Calculated properties

Zn3SeTe2 [Imm2] by Stillinger-Weber (force field) → unit cell volume (12 atoms) 317.5 Å³, volume per atom 26.46 Å³
MgV2O6 [C2/m] by DFT (PBEsol) → volume of the conventional unit cell 237.1 Å³, number of formula units Z 2
monoclinic Mo3WSeS7 [Cm, #8] by r2SCAN+D3(BJ) → volume of the unit cell 437.9 Å³, number of formula units Z 2
cubic Ba2BiSbO6 [Pn-3, #201] by r2SCAN meta-GGA → unit cell volume 630.4 Å³, number of formula units Z 4, volume per atom 15.76 Å³
monoclinic Sn2Pb3S2Te3 [Cm, #8] by PET-MAD-S 1.6 (machine-learned potential) → cell volume (Z = 2) 622.9 Å³
tetragonal Ba2SbO2Se2 [I4/mmm, #139] by r2SCAN meta-GGA → volume of the unit cell (Z = 2) 324.9 Å³, volume per atom 23.21 Å³
tetragonal Cu2PSe4 [I-42m, #121] by r2SCAN meta-GGA → unit-cell volume 315.3 Å³, number of formula units Z 2
orthorhombic Pt2CuB [Imma, #74] by HSE06 hybrid DFT → cell volume V 204.2 Å³, number of formula units Z 4, volume per atom 12.76 Å³
tetragonal CaOsO2Te [P4/mmm, #123] by SevenNet-0 (machine-learned potential) → unit-cell volume 90.67 Å³, number of atoms in the cell 5
orthorhombic CsCuHfSe3 [Pnma, #62] by r2SCAN+rVV10 → unit cell volume (24 atoms) 648.5 Å³, volume per atom 27.02 Å³
Fe3Ge [Pm-3m] by DFT (PBEsol) → volume of the conventional unit cell 46.03 Å³, number of atoms in the cell 4
cubic TaNb [Pm-3m, #221] by DFT (PBE) → unit cell volume 36.37 Å³, number of formula units Z 1
half-Heusler HfRhSb [F-43m, #216] by r2SCAN+D4 → cell volume V 244.2 Å³, number of formula units Z 4
orthorhombic CaGd2BeO5 [Pna21, #33] by r2SCAN meta-GGA → unit cell volume 415.1 Å³, number of atoms in the cell 36
InAl2PAs2 [I-4m2] by GFN1-xTB (tight binding) → unit cell volume (12 atoms) 279.2 Å³, volume per atom 23.26 Å³
rhombohedral calcium hexafluorosilicate (CaSiF6) [R-3, #148] by PET-MAD-S 1.6 (machine-learned potential) → volume of the unit cell (hexagonal axes) 320.5 Å³, number of atoms in the cell 24
NiAs-type MgTe [P63/mmc] by DFT (PBEsol) → cell volume 103.1 Å³, number of atoms in the cell 4
BaMgSe2 [P4/mmm] by PET-OMAD-S (machine-learned potential) → cell volume V 117.3 Å³, number of formula units Z 1
trigonal W2Ru7Ir [P3m1, #156] by HSE06 hybrid DFT → conventional cell volume (10 atoms) 138.2 Å³, volume per atom 13.82 Å³
gold (Au) by r2SCAN+rVV10 → unit-cell volume 69.45 Å³, number of atoms in the cell 4
Sc4CSn2 [I4/mmm] by r2SCAN+D3(BJ)-ATM → unit-cell volume 292.6 Å³, number of formula units Z 2
ZrTi3Si4 [Pm] by RPBE → unit cell volume (8 atoms) 127.8 Å³
cubic Re3Al2B [P4132, #213] by r2SCAN meta-GGA → cell volume V (Z = 4) 313.2 Å³
KMn3O6 [Cmcm] by r2SCAN+U → cell volume (Z = 4) 566.8 Å³
CsPbCl3 [Pnma] by PBE+D3 → unit cell volume 704.6 Å³, number of formula units Z 4
trigonal In2GaPSb2 [P3m1, #156] by PET-OMat-S (machine-learned potential) → conventional cell volume (6 atoms) 185.6 Å³
cubic ZrPdCuSn [F-43m, #216] by r2SCAN meta-GGA → cell volume 275.7 Å³, number of atoms in the cell 16, volume per atom 17.23 Å³
tetragonal Lu2PtAg [P4/mmm, #123] by r2SCAN meta-GGA → conventional cell volume 83.49 Å³, number of atoms in the cell 4, volume per atom 20.87 Å³
orthorhombic ZrGa2 [Cmcm, #63] by MACE-MPA-0 (machine-learned potential) → volume of the unit cell (12 atoms) 219.1 Å³
trigonal Zr6PdSn [P3, #143] by r2SCAN meta-GGA → unit cell volume (24 atoms) 512.3 Å³
cubic Ag4TiTe4 [P-43m, #215] by r2SCAN+rVV10 → volume of the unit cell (9 atoms) 258.2 Å³
Ti4NbCo5 [P4/mmm] by r2SCAN meta-GGA → conventional cell volume (10 atoms) 136.0 Å³